Simulation summary

At the MACE-MPA-0 (machine-learned potential) level, K2SbNbO6 (P4/mmm) shows a unit cell volume (Z = 1) of 131.6 Å³.
According to PBEsol, Hf2GeSi3 (C2) has a unit cell volume of 193.2 Å³, a number of atoms in the cell of 12 and a volume per atom of 16.10 Å³.
According to PET-MAD-S 1.6 (machine-learned potential), TiMoSi (Ima2) has a cell volume of 176.9 Å³ and a number of atoms in the cell of 12.
At the r²SCAN level, zinc-blende AlP (#216) shows a cell volume V of 164.1 Å³ and a number of formula units Z of 4.